inverse spinel copper ferrite (#74) | DFT-HSE06 | unit cell volume (28 atoms) 293.7 Å³
K2O (potassium oxide) (#136) | DFT-PBEsol | unit cell volume 152.4 Å³ | number of atoms in the cell 6 | volume per atom 25.40 Å³